Calculated properties

Task: estimate the r²SCAN result for orthorhombic Ba2Pd5Ge3 (Ibam).
Answer: resistivity times mean free path along worst axis 28.9 ×10⁻¹⁶ Ω m²

Q: What does r2SCAN+rVV10 give for Y3InP (Pnma)?
A: The resistivity times mean free path along worst axis is 182 ×10⁻¹⁶ Ω m² and the spin polarisation of current is 15 %.